Sc$_2$YO$_4$ (Cmcm) / DFT (r2SCAN) / phonon-limited resistivity at 300 K along the best direction in r2SCAN: 25.93 μΩ cm